Simulation summary

Calculations on tin platinum selenide (SnPt2Se6) (P-31m, no. 162) with HSE06+D3 yield an a-axis length of 6.439 Å, a unit-cell edge length c of 6.041 Å, a density of 7.523 g/cm3, an average distance from each atom to its closest neighbor of 2.520 Å and a mean interlayer spacing ⟨d⟩ of 6.041 Å. Calculations on barium mercury oxide (BaHgO2) (P6322, no. 182) with r²SCAN + SOC yield a SOC-induced valence-band spin splitting of 50 meV, a linear-in-k valence-band spin-splitting parameter of 0.58 eV Å and a spin-orbit-induced spin splitting in the conduction band of 0.00 meV. With DFT-r2SCAN, we obtain for the Cs-Tl-Pb compound Cs2Tl3Pb (C2/c, no. 15) a thallium 6s density of states at the Fermi energy per eV per thallium atom of 0.029, a thallium 6p density of states at the Fermi energy per eV per thallium atom of 0.45, a lead 6s density of states at the Fermi energy per eV per lead atom of 0.021 and a lead 6p density of states at the Fermi energy per eV per lead atom of 0.51. Calculations on Mg at the Al position (Mg_Al) in YAM (Y4Al2O9) (P21/c, no. 14) (Wyckoff position 4e at (0.09, 0.68, 0.38)) with DFT-HSE06 yield a (1+/1-) charge transition level above the VBM of 1.13 eV and a (1+/1-) charge transition level below the CBM of 5.00 eV. With r²SCAN with HSE06 band edges, we obtain for Dy at the Zn position (Dy_Zn) in MgZn2As2O8 (P21/c, no. 14) (growth conditions giving the lowest defect formation energy) a defect formation energy at mid-gap of 1.15 eV. With DFT-r2SCAN, we obtain for GaNbF6 (P312) a Ga-site V_zz of -1.28 ×10²¹ V/m², an electric field gradient asymmetry η at the gallium nucleus of 0.00, a Ga quadrupolar coupling constant C_Q (absolute value) of 5.28 MHz, a highest zero-field quadrupole resonance frequency of the Ga nuclei of 2.64 MHz, a Nb-site V_zz of -1.53 ×10²¹ V/m² and an electric field gradient asymmetry η at the niobium nucleus of 0.00. With r²SCAN + SOC, we obtain for ordered In0.875Al0.125Sb (F-43m, no. 216) (remark: The undoped crystal's own electrons and holes change the coefficient by 10 μV/K or more up to 10¹⁸ per cm³ at 300 K, up to 10¹⁹ at 600 K and up to 10¹⁹ at 900 K, and the second set's often at heavier doping and lower temperature too. Those values, of which some even have their sign reversed, hang on the gap, and on giving electrons and holes the same relaxation time. r2SCAN usually makes a gap too narrow. HSE06 gives these bands a gap of 0.38 eV) an undoped electrical conductivity over relaxation time at room temperature of 0.072 ×10¹⁸ per Ω m s, an undoped electrical conductivity over relaxation time at 600 K of 0.46 ×10¹⁸ per Ω m s and an undoped electrical conductivity over relaxation time at 900 K of 1.1 ×10¹⁸ per Ω m s. Calculations on I at the Se position (I_Se) in Rb4Th2P6Se18 (P-1, no. 2) (most favourable growth environment for this defect, position 2i, (x, y, z) = (0.27, 0.03, 0.98)) with r²SCAN+rVV10 with HSE06 band edges (remark: further charges may be stable) yield a defect formation energy ΔH_D,q (q = +1, E_F = E_V) of 0.14 eV, a defect formation energy ΔH_D,q (q = 0, E_F = E_V) of 1.36 eV and a defect formation energy ΔH_D,q (q = -1, E_F = E_V) of 2.58 eV. Calculations on ZrSrGe2O7 (C2, no. 5) with DFT-r2SCAN yield a mean Sr Bader volume of 16.9 Å^3, a mean Zr Bader volume of 10.4 Å^3, a mean Ge Bader volume of 7.9 Å^3 and a mean O Bader volume of 15.8 Å^3. With r²SCAN+U, we obtain for Mo4O24P5 (Cc, no. 9) an effective hole mass parallel to a of 4.8 m_e and a m*_h,b of 20 m_e. With r²SCAN+DMFT at 600 K with a fixed double counting, we obtain for the Co-Zn compound Co2Zn (P21/m, no. 11) (double counting: fixed, kelvin: 600) a DMFT magnetic-ion character of the band-edge states (lesser of the two edge values, 0 if there is no gap or a broad band defines it) of 0.00 %. With DFT-r2SCAN, we obtain for a (100) slab of Mo2SbS2 (P21/m, no. 11) (terminated by Mo over S and, on the other side, terminated by S over Mo) a γ_avg of 0.98 J/m2 and an azimuthally averaged mean surface stress (tensile > 0) of 0.1 N/m. With HSE06 + SOC, we obtain for tantalum iridium silicide (TaIrSi) (Pnma, no. 62) a conductivity-to-relaxation-time ratio (undoped, c direction, 300 K) of 42 ×10¹⁸ per Ω m s, a conductivity-to-relaxation-time ratio (undoped, c direction, 600 K) of 42 ×10¹⁸ per Ω m s and a conductivity-to-relaxation-time ratio (undoped, c direction, 900 K) of 42 ×10¹⁸ per Ω m s. Calculations on 1L-WSe2/Zn(10-10) with r²SCAN+rVV10 yield a change in E_vac after adding the 2D layer of -0.026 eV. Calculations on CB electrons in barium platinum oxide (BaPtO2) (Cmcm, no. 63) with r²SCAN + SOC (remark: The undoped crystal's own electrons and holes change the coefficient by 10 μV/K or more up to 10¹⁸ per cm³ at 900 K, and the second set's often at heavier doping and lower temperature too. Those values hang on the gap, and on giving electrons and holes the same relaxation time. r2SCAN usually makes a gap too narrow. HSE06 gives these bands a gap of 1.85 eV) yield a S (900 K, doping 1e+18 cm⁻³) of -494 μV/K, a S (900 K, doping 1e+19 cm⁻³) of -402 μV/K, a S (900 K, doping 1e+20 cm⁻³) of -219 μV/K and a S (900 K, doping 1e+21 cm⁻³) of -115 μV/K. Calculations on the Y-Ni-Ir-Zn compound Y2NiIrZn (Imm2, no. 44) with DFT-r2SCAN yield an yttrium 4d density of states at the Fermi energy per eV per yttrium atom of 0.70, a nickel 3d density of states at the Fermi energy per eV per nickel atom of 0.35, an iridium 5d density of states at the Fermi energy per eV per iridium atom of 0.34 and a zinc 3d density of states at the Fermi energy per eV per zinc atom of 0.010. Calculations on Sr6RhPt (Amm2) with r²SCAN+rVV10 yield a mean Bader effective charge Q_B of Sr of 0.86 e, a mean Bader effective charge Q_B of Rh of -2.66 e and a mean Bader effective charge Q_B of Pt of -2.50 e. Calculations on interstitial H in Cu4Si4As4SeS3 (Pm) with r²SCAN, against HSE06's band edges yield a donor ionization energy of 0.79 eV, an acceptor CTL w.r.t. VBM of 0.41 eV, a min(E_T − E_V, E_C − E_T) for the deepest defect level of 0.41 eV and a formation energy of H_i⁺ at the VBM of 1.39 eV. Calculations on platinum silicide (Pt4Si) (P4/nmm, no. 129) with BLYP (remark: doubtful: it includes the strain energy of another functional's geometry) yield an E_f of -0.30 eV/atom. Calculations on CsLiTiF6 (P312) with DFT-r2SCAN yield a static k value of 6.3. With DFT-r2SCAN, we obtain for Sr6Ge2OS (P21/c) a volume of 29.7 Å^3/atom. With DFT-r2SCAN, we obtain for Sc4AgGaAl2 (R-3m) an imaginary dielectric function ε_2 (interband only) at 0.5 eV of 14, an imaginary dielectric function ε_2 (interband only) at 0.75 eV of 13, an imaginary dielectric function ε_2 (interband only) at 1 eV of 20, an imaginary dielectric function ε_2 (interband only) at 1.25 eV of 24, an imaginary dielectric function ε_2 (interband only) at 1.5 eV of 29 and an imaginary dielectric function ε_2 (interband only) at 2 eV of 21. Calculations on the V-Cr compound VCr2 (Cmcm, no. 63) with DFT-r2SCAN yield a modulus of elasticity in shear of 81.7 GPa, a Young's modulus of 198 GPa, a Poisson ratio (ν) of 0.21, a density of 6.70 g/cm3, a bulk modulus (K) of 113 GPa and a universal anisotropy factor A_U of 0.39. With DFT-PBEsol, we obtain for cobalt bismuth sulfide (CoBiS) (Pmn21, no. 31) (+2.25% biaxial strain in (010), no Poisson relaxation) a lowest zone-center optical phonon frequency (negative if imaginary) of 79.40 cm⁻¹.